Crystal, Symmetry, Functional, Result
Li2SnGeSe3S, Cm, DFT-HSE06, formation energy -0.78 eV/atom
Ba2GaO3, P21/c, DFT-r2SCAN, theoretical band gap 2.25 eV